Computed values

With DFT (PBEsol), we obtain for rhombohedral ordered GaP0.4As0.2Sb0.4 in #160 a unit-cell volume (hexagonal axes, 30 atoms) of 716.1 Å³.

With DFT (LDA), we obtain for rhombohedral CGePbS in #160 a volume of the conventional unit cell (hexagonal axes) of 219.3 Å³, a number of formula units Z of 3 and a volume per atom of 18.28 Å³.

With DFT (PBEsol), we obtain for hexagonal NiSe in P63/mmc a unit cell volume of 58.99 Å³, a number of formula units Z of 2 and a volume per atom of 14.75 Å³.

Calculations on rhombohedral Cl6Li2MnPb in #148 with PET-OMat-S (machine-learned potential) yield a conventional cell volume (hexagonal axes) of 737.1 Å³ and a number of formula units Z of 3.